First-principles data

We ran r2SCAN + spin-orbit coupling on holes in the valence band of Mo$_2$ScO$_7$F in P2/c and found that its Seebeck coefficient at 300 K (doping 1e+18 per cm³) is 658 μV/K, its Seebeck coefficient at 300 K (doping 1e+19 per cm³) is 460 μV/K, its Seebeck coefficient at 300 K (doping 1e+20 per cm³) is 263 μV/K and its Seebeck coefficient at 300 K (doping 1e+21 per cm³) is 93 μV/K.

When MnMg$_2$Br$_6$ in P$\bar{3}$1m is calculated with r2SCAN+U+rVV10, the electron effective mass is 3.60 m_e.

When FeMn$_5$Ge$_3$ (0001) in P6$_3$/mcm is calculated with r2SCAN, the surface energy is 1.24 J/m2.

When the SnO$_2$(101)/Pd(001) interface is calculated with r2SCAN+rVV10 (remark: this method failed a lab check: a work of adhesion's change between two substrates), the work of separation is 1.92 J/m², the work of adhesion (at most twice the metal's surface energy) is 1.92 J/m² and the contact angle is 95 degrees.

When Cd$_2$CaP$_2$ in P$\bar{3}$m1 ((0001) plane strained biaxially by +2%) is calculated with PBEsol (remark: doubtful), the static dielectric constant is 23.7.

When FeCd$_2$SbO$_6$ in R3 is calculated with r2SCAN+U, the shear modulus is 51 GPa and the Young's modulus is 139 GPa.

We ran HSE06 on SrBi2SnS6 in R3 and found that its calculated least direct gap is 2.13 eV, its calculated band gap with spin-orbit coupling is 1.31 eV and its calculated least direct gap with spin-orbit coupling is 1.46 eV.

When MoW$_3$ in Ama2 is calculated with r2SCAN, the formation energy is 0.10 eV/atom.

When AgZnVSO3 in P1 is calculated with BLYP, the electron effective mass is 1.61 m_e.

When AlGaN$_2$ in Pmc2$_1$ is calculated with r2SCAN, the mean longitudinal polar phonon is 100 meV.

When cadmium arsenate (Cd$_3$(AsO$_4$)$_2$) in P2$_1$/c is calculated with r2SCAN, the energy above hull is 0.0 meV/atom, the cohesive energy is 3.87 eV/atom and the density is 5.57 g/cm³.

We ran r2SCAN on zircon-type scandium arsenate in I4$_1$/amd and found that its electron mass (in the ab plane) is 0.62 m_e and its electron mass (along c) is 0.56 m_e.

When Ga3AlO6 in P-1 is calculated with r2SCAN, the volume is 10.2 Å³/atom.

We ran HSE06 + spin-orbit coupling on rock-salt ZrC in Fm-3m and found that its undoped Seebeck coefficient with scattering by density of states (300 K) is -6 μV/K, its undoped Seebeck coefficient with scattering by density of states (600 K) is -7 μV/K and its undoped Seebeck coefficient with scattering by density of states (900 K) is -11 μV/K.

When BiAg$_3$Mg$_4$ in R$\bar{3}$m is calculated with r2SCAN, the permittivity at 633 nm (ε1) is -12 and the permittivity at 633 nm (ε2) is 23.

When 8-manganese tetraphosphide is calculated with r2SCAN, the electrons per atom (filled shells, Mn 3d) is 6.2, the band centre from the valence band top (filled shells, Mn 3d) is -1.79 eV, the electrons per atom (filled shells, P 3p) is 3.4 and the band centre from the valence band top (filled shells, P 3p) is -4.93 eV.

We ran r2SCAN on LiNd4AgO8 in No. 65 and found that its volume is 14.0 Å³/atom.

We ran SevenNet-l3i5 (machine-learned potential) on CsLiPbF6 in No. 149 and found that its shear modulus (Hill average) is 9.45 GPa, its Young's modulus (Hill average) is 24.58 GPa, its elastic constant C11 is 38.05 GPa, its elastic constant C12 is 17.58 GPa, its elastic constant C13 is 12.33 GPa and its elastic constant C33 is 28.30 GPa.

We ran r2SCAN on SnZnAsP in I2$_1$2$_1$2$_1$ and found that its volume is 23.9 Å³/atom.

When Rb2LiCuCl6 in Fm-3m is calculated with r2SCAN, the electron effective mass is 1.80 m_e.

When single-layer α-In$_2$Se$_3$ (octahedral In down) supported on NiTe$_2$ is calculated with r2SCAN+rVV10, the unrelaxed work of separation is 0.303 J/m², the spacing is 3.32 Å, the work function of the contact is 4.64 eV and the change of vacuum level on adding the sheet is -0.771 eV.

When In6AlGaAs8 in Amm2 is calculated with r2SCAN, the hole mass (harmonic mean over directions) is 0.077 m_e.

When Nb$_4$Ga$_4$Sr$_7$BaO$_{24}$ in P3m1 is calculated with PBE0, of the electrons alone, at long wavelengths, the birefringence is 0.026 and the refractive index is 2.017.

Measurements on Fe2Ta (P63/mmc) find a = 4.81, c = 7.85 Å (hexagonal). We ran LAK on C14 Laves phase Fe$_2$Ta and found that its lattice constant a is 4.971 Å and its lattice constant c is 8.070 Å.